{"compound": "Ruddlesden-Popper SrLa2Al2O7", "space_group": "I4/mmm", "method": "r2SCAN+rVV10", "bulk modulus [GPa]": 181, "lab value": "bulk modulus = 137 GPa"}
{"compound": "Nd2O2(O2)", "space_group": "C2/m", "method": "r2SCAN", "bulk modulus [GPa]": 142}
{"compound": "Sc3RuAl3Si2", "space_group": "P-62m", "method": "r2SCAN", "bulk modulus [GPa]": 117}
{"compound": "Y2AgZn7", "space_group": "P-4m2", "method": "r2SCAN", "bulk modulus [GPa]": 85}
{"compound": "Ti4NiIr", "space_group": "P4/mmm", "method": "r2SCAN", "bulk modulus [GPa]": 171}
{"compound": "Cu3Ag", "space_group": "P4/mmm", "method": "r2SCAN", "bulk modulus [GPa]": 142}
{"compound": "Ti45Se16", "space_group": "C2/m", "method": "r2SCAN", "bulk modulus [GPa]": 128}
{"compound": "Cs2Ag2HfSe4", "space_group": "C222", "method": "MACE-MPA-0 (machine-learned potential)", "bulk modulus [GPa]": 20}
{"compound": "Tl2GeS3", "space_group": "P-1", "method": "r2SCAN+rVV10", "bulk modulus [GPa]": 22}
{"compound": "Zr2Sn3S7Se3", "space_group": "Cm", "method": "MACE-MPA-0+D3(BJ) (machine-learned potential)", "bulk modulus [GPa]": 38}
{"compound": "MgMn3CoNi3", "space_group": "R-3m", "method": "r2SCAN", "bulk modulus [GPa]": 153}
{"compound": "ScNi2IrB", "space_group": "P4/mmm", "method": "r2SCAN", "bulk modulus [GPa]": 196}
{"compound": "D1a WNi4", "method": "r2SCAN", "bulk modulus [GPa]": 263}
{"compound": "Ti5CrFe4", "space_group": "P4/mmm", "method": "r2SCAN", "bulk modulus [GPa]": 184}
{"compound": "LiBaSb", "space_group": "P6_3/mmc", "method": "r2SCAN+rVV10", "bulk modulus [GPa]": 34}
{"compound": "YPtGeSi", "space_group": "Cmcm", "method": "r2SCAN", "bulk modulus [GPa]": 123}